Calculated properties

With HSE06 + spin-orbit coupling, we obtain for n-type conduction in NaZnZr2F11 in C2/m, no. 12 (remark: The electrons are so heavy that they may hop rather than move in bands, which the calculation assumes) a Seebeck coefficient S at room temperature and doping concentration 1e+18 cm⁻³ of -783 μV K⁻¹, a Seebeck coefficient S at room temperature and doping concentration 1e+19 cm⁻³ of -584 μV K⁻¹, a Seebeck coefficient S at room temperature and doping concentration 1e+20 cm⁻³ of -385 μV K⁻¹ and a Seebeck coefficient S at room temperature and doping concentration 1e+21 cm⁻³ of -182 μV K⁻¹.

Calculations on hole carriers in Sr3Al2As4 in C2/c, no. 15 with r2SCAN + spin-orbit coupling yield a Seebeck coefficient S at room temperature and doping concentration 1e+18 cm⁻³ of 396 μV K⁻¹, a Seebeck coefficient S at room temperature and doping concentration 1e+19 cm⁻³ of 208 μV K⁻¹, a Seebeck coefficient S at room temperature and doping concentration 1e+20 cm⁻³ of 72 μV K⁻¹ and a Seebeck coefficient S at room temperature and doping concentration 1e+21 cm⁻³ of 14 μV K⁻¹.

With r2SCAN + spin-orbit coupling, we obtain for holes in SrYCuTeS2 in Cmcm (remark: The undoped crystal's own electrons and holes change the coefficient by 10 μV/K or more up to 10¹⁸ per cm³ at 900 K, and the second set's often at heavier doping and lower temperature too. Those values hang on the gap, and on giving electrons and holes the same relaxation time. r2SCAN usually makes a gap too narrow. HSE06 gives these bands a gap of 1.42 eV) a Seebeck coefficient S at room temperature and doping concentration 1e+18 cm⁻³ of 531 μV K⁻¹, a Seebeck coefficient S at room temperature and doping concentration 1e+19 cm⁻³ of 333 μV K⁻¹, a Seebeck coefficient S at room temperature and doping concentration 1e+20 cm⁻³ of 139 μV K⁻¹ and a Seebeck coefficient S at room temperature and doping concentration 1e+21 cm⁻³ of 18 μV K⁻¹.

With HSE06 + spin-orbit coupling, we obtain for n-type conduction in BiSe2 in C2/m, no. 12 a Seebeck coefficient S at room temperature and doping concentration 1e+18 cm⁻³ of -346 μV K⁻¹, a Seebeck coefficient S at room temperature and doping concentration 1e+19 cm⁻³ of -183 μV K⁻¹, a Seebeck coefficient S at room temperature and doping concentration 1e+20 cm⁻³ of -107 μV K⁻¹ and a Seebeck coefficient S at room temperature and doping concentration 1e+21 cm⁻³ of -32 μV K⁻¹.